Simulation summary

Within DFT-r2SCAN, monoclinic V2NbSe4 (C2/m, #12) is found to have a Pugh's ratio B/G of 1.44, a compressional wave velocity of 4.84 km/s, a transverse elastic wave velocity v_t of 2.90 km/s, a mean acoustic wave velocity of 3.21 km/s, a Debye temperature θ_D of 351 K and a minimum lattice contribution to the thermal conductivity of 0.80 W/(m K).
Within r2SCAN+rVV10, monoclinic GdSbBr6 (C2, #5) is found to have a valence-band hole effective mass at an angle of 19° to the reciprocal axis a* of 1.2 m₀, a hole effective mass m_h* at 19° from [001] of 2.7 m₀ and an effective mass of holes in the b direction of 3.4 m₀.
the Pd(001)–brookite-structured TiO2(110) interface was studied in r2SCAN+rVV10, where its interfacial spacing d equals 1.86 angstrom.
Within DFT-r2SCAN, the (201) surface of VCu (P4/nmm) is found to have a work function φ of 3.71 eV.
Within G0W0 from r2SCAN, orthorhombic Cr2B3 (Cmcm, #63) (start: r²SCAN) is found to have a hot-electron lifetime at 2 eV (G0W0) of 2.9 fs, a mean free path for inelastic scattering of 2 eV electrons at the G0W0 level of 0.93 nm, a G0W0 quasiparticle lifetime of holes 2 eV below the Fermi level of 4.5 fs, an inelastic mean free path (IMFP) of 2 eV holes from G₀W₀ of 1.6 nm and a mean free path for inelastic scattering of 5 eV electrons at the G0W0 level of 0.5 nm.
a film of hexagonal MoTe2(0001) on trigonal SnS2(0001), fit 2 was studied in r2SCAN+rVV10, where its separation work equals 0.256 J/m², its minimum interfacial distance equals 3.61 angstrom and its interface dipole equals -0.579 eV.
A15 IrV3 (Pm-3n, #223) (calculated at 300 K) was studied in DFT-r2SCAN (remark: metallic, and in good metals electrons carry most of the heat; the lattice part leaves out scattering by electrons, so may be too high), where its electronic thermal conductivity κ_e at 300 K estimated using the Wiedemann-Franz law equals 44 W/(m K), its lattice thermal conductivity equals 44 W/(m K), its isotopically pure κ_ph equals 44 W/(m K), its phonon thermal conductivity for a grain size of 100 nm equals 23 W/(m K), its lattice heat diffusivity equals 16 mm²/s, its volumetric heat capacity at constant volume equals 2.79 MJ/(m³ K) and its heat-capacity-weighted anharmonic phonon linewidth as a percentage of frequency equals 0.16.
monoclinic Mg2Ba2As2O (C2/m, #12) was studied in r2SCAN + SOC, where its undoped electrical conductivity over relaxation time at 900 K equals 0.00063 ×10¹⁸ per Ω m s.
hexagonal Ga3NiCa3Si2 (P-62m, #189) was studied in DFT-r2SCAN, where its number of electrons in occupied 3d states per Ni atom equals 8.9, its occupied Ni 3d band center relative to the Fermi level equals -1.49 eV, its number of electrons in occupied 4s states per Ga atom equals 1.2, its occupied Ga 4s band center relative to the Fermi level equals -6.29 eV, its number of electrons in occupied 4p states per Ga atom equals 2.5 and its occupied Ga 4p band center relative to the Fermi level equals -2.90 eV.
a film of cubic CsH(100) on cubic Ca3SnO(100) was studied in r2SCAN+rVV10, where its separation work equals 0.63 J/m², its minimum interfacial distance equals 2.30 angstrom and its interface dipole equals -1.79 eV.
monoclinic Ag2GdO4 (C2/c, #15) was studied in DFT-r2SCAN, where its number of electrons in occupied 4d states per Ag atom equals 9.2, its occupied Ag 4d band centre relative to the VBM equals -4.48 eV, its number of electrons in occupied 5d states per Gd atom equals 1.1, its occupied Gd 5d band centre relative to the VBM equals -3.67 eV, its number of electrons in occupied 4f states per Gd atom equals 7.1 and its occupied Gd 4f band centre relative to the VBM equals -3.31 eV.
Within evGW@r2SCAN, Sn2PtS4Se2 (C2/m) (+1% biaxial strain in the (100) plane, other dimensions held) is found to have a calculated E_g of 1.52 eV.
rhombohedral PaGa2Br6 (R-3, #148) was studied in r2SCAN+rVV10, where its E_above_hull equals 78 meV/atom, its cohesive energy equals 3.56 eV per atom, its density equals 4.58 g/cm^3 and its ΔH_f (incl. SOC) equals -1.135 eV per atom.
Within r2SCAN with HSE06 band edges, an O-for-P substitution (O_P) in trigonal AlGeP (P3m1, #156) (defect on 1c at 2/3, 1/3, 0.41, in the growth limit where it forms most readily) is found to have an E_form (E_F at midgap) of 2.38 eV.
Within r2SCAN+rVV10, C16H14Cl2Cu2N2O2 (P21/c) is found to have a ⟨q_Bader⟩(N) of -1.33 e, a ⟨q_Bader⟩(H) of 0.10 e, a ⟨q_Bader⟩(Cu) of 0.80 e, a ⟨q_Bader⟩(C) of 0.21 e, a ⟨q_Bader⟩(O) of -1.18 e and a ⟨q_Bader⟩(Cl) of -0.67 e.
Within r2SCAN+rVV10, stannite-type GaZn2CuSe4 is found to have a formation energy of -0.69 eV per atom.